First-principles data

When MnCo2Ga3 (P4/mmm) is calculated with DFT-r2SCAN, the magnetic moment per formula unit is 0.00 μB.